Q: What does RPBE give for Tl2RaGeTe4 in P-421c (compare: mixture)?
A: The GGA-RPBE atomic volume is 40.60 A^3/atom and the RPBE enthalpy of formation ΔHf at 0 K is -0.600 eV atom⁻¹.